Computed values

| Compound | Functional | Remark | Volumetric mass density [g cm⁻³] |
|---|---|---|---|
| amorphous Ge45Te55 (at.%) | r²SCAN+rVV10 | a learned potential made the glass | 5.54 |